Computed values

ZrRu3C (Pm-3m) / r2SCAN meta-GGA / cell volume 67.55 Å³ / number of formula units Z 1